DFT-r2SCAN predicts that Ti3Mn2Ga6 [Pmmn] has a mean Bader charge (Ti) of 1.23 e, a mean Bader charge (Mn) of 0.12 e and a mean Bader charge (Ga) of -0.66 e.

DFT-r2SCAN predicts that LaCo6Ga6 [Immm] has a mean Bader charge (La) of 1.39 e, a mean Bader charge (Co) of -0.16 e and a mean Bader charge (Ga) of -0.07 e.

r2SCAN+rVV10 gives CaIn4SnS8 [R3m] a mean Bader charge (Ca) of 1.52 e, a mean Bader charge (In) of 1.41 e, a mean Bader charge (Sn) of 1.17 e and a mean Bader charge (S) of -1.04 e.

r2SCAN+rVV10 predicts that NH4InCl3 [P1] has a mean Bader charge (N) of -1.15 e, a mean Bader charge (H) of 0.49 e, a mean Bader charge (In) of 1.26 e and a mean Bader charge (Cl) of -0.69 e.

DFT-r2SCAN predicts that ScZrCu2 [P4/mmm] has a mean Bader charge (Sc) of 1.49 e, a mean Bader charge (Zr) of 1.25 e and a mean Bader charge (Cu) of -1.37 e.

DFT-r2SCAN predicts that RbAg(HF2)2 [I222] has a mean Bader charge (Rb) of 0.91 e, a mean Bader charge (Ag) of 0.78 e, a mean Bader charge (H) of 0.73 e and a mean Bader charge (F) of -0.79 e.

r2SCAN+rVV10 gives K3Br2F [Pnma] a mean Bader charge (K) of 0.85 e, a mean Bader charge (Br) of -0.83 e and a mean Bader charge (F) of -0.88 e.

r2SCAN+rVV10 gives TiW2Se2S4 [P3m1] a mean Bader charge (Ti) of 1.58 e, a mean Bader charge (W) of 1.49 e, a mean Bader charge (Se) of -0.79 e and a mean Bader charge (S) of -0.74 e.

DFT-r2SCAN gives Ti5Rh2In4 [Pbam] a mean Bader charge (Ti) of 1.17 e, a mean Bader charge (Rh) of -1.68 e and a mean Bader charge (In) of -0.62 e.

DFT-r2SCAN predicts that Ba2CuAg [Pmc21] has a mean Bader charge (Ba) of 1.03 e, a mean Bader charge (Cu) of -0.96 e and a mean Bader charge (Ag) of -1.11 e.

DFT-r2SCAN predicts that TlCr2PaO8 [C2/m] has a mean Bader charge (Tl) of 0.87 e, a mean Bader charge (Cr) of 2.12 e, a mean Bader charge (Pa) of 3.05 e and a mean Bader charge (O) of -1.02 e.

DFT-r2SCAN predicts that Sr2Mg6Sn3 [P-62m] has a mean Bader charge (Sr) of 1.38 e, a mean Bader charge (Mg) of 1.21 e and a mean Bader charge (Sn) of -2.92 e.